Compound; Space group; Case; Method; Remark; Result
ZnCu2La5; I4/mcm; -; r2SCAN; -; "Cu–Cu nearest-neighbor distance 2.90 Å; shortest La–Cu distance 3.02 Å; shortest La–Zn distance 3.17 Å"
P-43m Cu3TaSe4(110) on F-43m InP(110); -; -; r2SCAN+rVV10; -; d_min (film–substrate) 2.19 Å
Pb3Se2Cl2; C2/m; -; r2SCAN+rVV10; -; "ΔE_hull 71 meV atom⁻¹; atomization energy per atom 3.42 eV/atom; crystallographic density Dx 6.62 g/cm³; energy of formation including the spin-orbit interaction -0.839 eV/atom"
MgB4O7; Cmcm; -; r2SCAN; -; "ΔE_hull 21 meV atom⁻¹; atomization energy per atom 6.54 eV/atom; crystallographic density Dx 3.29 g/cm³"
Mn2CaP2; P-3m1; 300 K; r2SCAN; -; "50% thermal conductivity accumulation frequency at 100 nm grain size 87 1/cm; 90% thermal conductivity accumulation frequency at 100 nm grain size 159 1/cm"
BaPuO8Te2; C2/m; -; r2SCAN+rVV10; -; μ0M 0.12 T
PdMnRbCl6; Cm; -; r2SCAN+U+rVV10; -; mean local plus induced spin moment per Mn atom 5 μ_B
wollastonite (CaSiO3); P-1; holes; r2SCAN+SOC; The holes are so heavy that they may hop rather than move in bands, which the calculation assumes; "maximum power factor per unit relaxation time (PF/τ) at 300 K 4.4 ×10¹⁰ W/(m K² s); maximum power factor per unit relaxation time (PF/τ) at 600 K 5.9 ×10¹⁰ W/(m K² s); maximum power factor per unit relaxation time (PF/τ) at 900 K 6.7 ×10¹⁰ W/(m K² s)"
Al3IrLa2; P63/mmc; -; r2SCAN; -; "imaginary part of the interband dielectric function at 3 eV 16; imaginary part of the interband dielectric function at 5 eV 8.4"
IrRhGe4; P4/mmm; -; PET-OMAD-S (machine-learned potential); -; atomic volume 16.9 A^3/atom
IrRh3La2Si4; P-4m2; -; r2SCAN; metallic, and in good metals electrons carry most of the heat; "Pugh's ductility index (B/G) 1.53; compressional wave velocity 5.51 km s⁻¹; transverse speed of sound 3.26 km s⁻¹; average sound speed v_avg 3.61 km s⁻¹; θD 413 K; amorphous limit of the lattice thermal conductivity 0.99 W m-1 K-1"
Cu2AsS3; Cmc21; -; r2SCAN; metallic, and in good metals electrons carry most of the heat; "Pugh's ductility index (B/G) 3.56; compressional wave velocity 4.49 km s⁻¹; transverse speed of sound 2.03 km s⁻¹; average sound speed v_avg 2.29 km s⁻¹; θD 252 K; amorphous limit of the lattice thermal conductivity 0.65 W m-1 K-1"
WVAsP; Pmn21; (010) surface plane, 5.7 Å thick film; HSE06; doubtful: it includes the strain energy of another functional's geometry; surface energy per unit area 2.26 J/m2
RhH2F6; C2/c; -; r2SCAN+rVV10; -; "electron effective mass for density of states calculations 13 m_e; NC (300 K) 1.1e+21 per cm³; energy distance to the next-lowest conduction band with the same spin orientation 0.00 eV; spin splitting between the conduction band edges 1.45 eV; mh* 26 m_e; valence-band density-of-states effective mass 15 m_e"
2H-TaLiSe2; -; -; r2SCAN; -; "shortest Ta–Se distance 2.61 Å; shortest Li–Se distance 2.67 Å"
ordered LaIn1.5Al0.5; Fmmm; -; r2SCAN; -; "imaginary part of the interband dielectric function at 3 eV 14; imaginary part of the interband dielectric function at 5 eV 8.7"